First-principles data

Formula  Space group  System  Theory  Result
orthorhombic ZrVMo  Imma, No. 74  -  PBEsol  volume 16.9 Å³ per atom
monoclinic Al2V2O7  C2/c, No. 15  -  r2SCAN+U  magnetic moment 0.18 μB per atom
orthorhombic MgMn2Se2Te  Imm2, No. 44  on the lattice of MgZn2Se2Te  TM  calculated band gap 0.38 eV
monoclinic Mg2MnIn3S8  C2/m, No. 12  -  r2SCAN  vibrational free energy (50 K) 38 meV/atom; vibrational free energy (100 K) 35 meV/atom; vibrational free energy (200 K) 20 meV/atom; vibrational free energy (298 K) -6 meV/atom; vibrational free energy (600 K) -126 meV/atom; vibrational free energy (1000 K) -344 meV/atom